Compound & Space group & System & Theory & Result \\
\hline
TlSe-type KInS2 & I4/mcm & at 300 K & DFT-r2SCAN & lattice thermal conductivity along the a axis 1.4 W/mK; lattice thermal conductivity along the b axis 1.4 W/mK; κL along c 5.2 W/mK \\
orthorhombic Ba6Mg7F26 & Immm & at 300 K & DFT-r2SCAN & lattice thermal conductivity along the a axis 1.4 W/mK; lattice thermal conductivity along the b axis 1.0 W/mK; κL along c 0.94 W/mK \\
monoclinic Sr2PtSnO6 & P2_1/c & at 300 K & DFT-r2SCAN & κph 3.8 W/mK; phonon thermal conductivity of the isotopically pure crystal 3.8 W/mK; polycrystalline lattice thermal conductivity (100 nm grain size) 2.9 W/mK; phononic thermal diffusivity 1.4 mm²/s; constant-volume volumetric heat capacity ρc_v 2.61 MJ/(m³ K); anharmonic linewidth/frequency (heat-capacity-weighted, %) 3.0 \\
trigonal Ba3MnNb2O9 & P-3m1 & at 600 K & r2SCAN+U & κph 2.1 W/mK; phonon thermal conductivity of the isotopically pure crystal 2.1 W/mK; polycrystalline lattice thermal conductivity (100 nm grain size) 1.9 W/mK; phononic thermal diffusivity 0.77 mm²/s; constant-volume volumetric heat capacity ρc_v 2.79 MJ/(m³ K); anharmonic linewidth/frequency (heat-capacity-weighted, %) 6.8 \\